Simulation summary

Within r²SCAN+U+rVV10, V3TeI4Cl3 (#8) is found to have a hole mass m_h along the layers of 2.5 m0, a m*_DOS,h of 3.2 m0, an effective density of states in the valence band at 300 K of 1.4e+20 cm⁻³, an energy offset ΔE to the next same-spin valence band of 0.00 eV and an energy offset to the valence-band maximum of the other spin channel of 0.06 eV.
Within r²SCAN+U+rVV10, MnSn5Br12 (#12) is found to have a hole mass m_h along the layers of 1.7 m0, a m*_DOS,h of 4.0 m0, an effective density of states in the valence band at 300 K of 2e+20 cm⁻³, an energy offset ΔE to the next same-spin valence band of 0.00 eV and an energy offset to the valence-band maximum of the other spin channel of 0.02 eV.